Crystal; Symmetry; Theory; Result
cubic TiOsTe; F4̄3m; DFT-r2SCAN; cell volume V (Z = 4) 229.5 Å³
tetragonal Ti₂CuAu; P4/mmm; DFT-r2SCAN; cell volume V (4 atoms) 62.04 Å³
tetragonal Ga₂BC₂; I4/mmm; MACE-MPA-0 (machine-learned potential); "cell volume V 112.4 Å³; number of atoms in the cell 10"
tetragonal CaTiO₃ perovskite; -; PET-MAD-S 1.6 (machine-learned potential); "cell volume V 223.4 Å³; number of formula units Z 4; volume per atom 11.17 Å³"
triclinic Cs₂U₂W₂O₁₃; P1̄; DFT-r2SCAN; cell volume V (Z = 2) 725.8 Å³
orthorhombic NbTiSi; Fmmm; SOGGA; "cell volume V 371.0 Å³; number of atoms in the cell 24"
hexagonal LaV₃O₆; P6₃; r2SCAN+U; "cell volume V 704.4 Å³; number of formula units Z 6"
cubic TiNH; F4̄3m; DFT-HSE06; cell volume V (Z = 4) 99.66 Å³
tetragonal Ag₂CuAl; P4/mmm; HISS; "cell volume V 61.90 Å³; number of atoms in the cell 4; volume per atom 15.47 Å³"
tetragonal Cu₄TiTe₄; I4̄2m; PET-OMat-S (machine-learned potential); cell volume V (Z = 2) 434.9 Å³
orthorhombic PbGaAlTe₄; I222; MACE-MPA-0 (machine-learned potential); "cell volume V 462.3 Å³; number of atoms in the cell 14"
trigonal Hf₃SSe₃Te₂; P3m1; rVV10; "cell volume V 243.6 Å³; number of formula units Z 1"
rhombohedral Y₄Zn₃Al; R3̄m; PET-MAD-S 1.6 (machine-learned potential); "cell volume V (hexagonal axes) 549.7 Å³; number of atoms in the cell 24"
MgSnF6; R-3; PET-MAD-S 1.6 (machine-learned potential); "cell volume V (hexagonal axes) 270.6 Å³; number of formula units Z 3"
cubic Ra₂LuTaO₆; Fm3̄m; DFT-r2SCAN; "cell volume V 607.6 Å³; number of atoms in the cell 40; volume per atom 15.19 Å³"
orthorhombic Cs₂Pt; Pnma; r2SCAN+rVV10; cell volume V (Z = 4) 452.4 Å³
gamma-InSe; R3m; DFT-r2SCAN; cell volume V (hexagonal axes, Z = 6) 369.4 Å³
Ge2STe; P4/mmm; PET-OMat-S (machine-learned potential); "cell volume V (4 atoms) 96.08 Å³; volume per atom 24.02 Å³"
tetragonal SnGe₄; I4₁/a; DFT-PBEsol; "cell volume V (20 atoms) 500.4 Å³; volume per atom 25.02 Å³"
fluorite-type LaH2; Fm-3m; DFT-r2SCAN; cell volume V (12 atoms) 182.1 Å³
orthorhombic Pb₃SnSe₄; Cmmm; GFN1-xTB (tight binding); "cell volume V (16 atoms) 399.1 Å³; volume per atom 24.95 Å³"
NiAgPd2In2; P3m1; MACE-MPA-0 (machine-learned potential); cell volume V (Z = 1) 100.6 Å³
tetragonal Li₂SrNb₂S₇; I4/mmm; MACE-MPA-0 (machine-learned potential); "cell volume V (24 atoms) 490.5 Å³; volume per atom 20.44 Å³"
monoclinic Zr₄Hg; C2/m; DFT-r2SCAN; "cell volume V 226.6 Å³; number of atoms in the cell 10"